First-principles data

- Ag6HgBr8 (Fm-3m): DFT (r2SCAN) magnetic moment 0.00 μB per formula unit
- Co4PtNi (P6/mmm, No. 191): DFT-PBEsol magnetic moment 8.00 μB per formula unit
- NdZn3 (Pnma, No. 62): DFT (r2SCAN) (remark: 4f moments left out) total magnetic moment 0.00 μB/formula unit
- Sr2V3O8 (C2/m): DFT (LDA) magnetic moment 3.00 μB per formula unit
- GdB6 (Pm-3m, No. 221): DFT-PBEsol (remark: in its own antiferromagnetic order) magnetic moment 0.00 μB per formula unit
- ThTi2N4 (Pm, No. 6): DFT (r2SCAN) net magnetisation 0.00 μB per formula unit
- Ba2Gd2W6Si6C3I (P4/mmm): DFT (r2SCAN) (remark: the magnetic order is undecided) net magnetic moment 13.66 μB per formula unit
- smirnite (Bi2O2(TeO3)): DFT (r2SCAN) net magnetic moment per f.u. 0.00 μB
- Ru2Co2Ag (I4mm): PBEsol+SOC (remark: doubtful; another spin order may be lower) magnetic moment per formula unit 1.11 μB
- Cs3LiU2Se6 (C2/m): r2SCAN+rVV10 total magnetic moment 4.00 μB per formula unit
- Na6Sr18InRu5O36 (P-3, No. 147): DFT (r2SCAN) (remark: the magnetic order is undecided) net magnetisation 13.00 μB per formula unit
- Fe6GaSi (P-6m2, No. 187): DFT (r2SCAN) (remark: another spin order may be lower) magnetic moment 14.72 μB per formula unit
- Ba2InO3Cl (P4/nmm, No. 129): r2SCAN+rVV10 total spin moment 0.00 μB/formula unit
- LiCdPSe4 (I-4): DFT (r2SCAN) net magnetic moment 0.00 μB per formula unit
- Ni6CuB3 (P6_3mc, No. 186): DFT-PBE total magnetic moment per formula unit 0.00 μB
- CrMnB8 (C2/m, No. 12): DFT-PBE (remark: another spin order may be lower) magnetic moment per formula unit 0.60 μB
- In(IO3)3 (P6_3, No. 173): HSE06+D3 total magnetic moment 0.00 μB/formula unit
- Al(NO3)2F (R-3): r2SCAN+rVV10 net magnetic moment per f.u. 0.00 μB
- InAlF4 (P4/mbm, No. 127): r2SCAN+rVV10 magnetic moment 0.00 μB/formula unit
- CrRh3 (P63/mmc): DFT (r2SCAN) magnetic moment 0.00 μB/formula unit
- TiWNi2 (P4/mmm, No. 123): DFT-PBE net magnetisation 0.00 μB per formula unit
- BaNi12Si6 (R-3m): DFT (r2SCAN) total spin moment per formula unit 0.00 μB
- AgScV2Te4 (P2_1/m, No. 11): DFT (r2SCAN) net moment 0.00 μB/formula unit
- CoAg3 (Pm-3m, No. 221): optB88-vdW (remark: doubtful; another spin order may be lower) total magnetic moment 1.47 μB per formula unit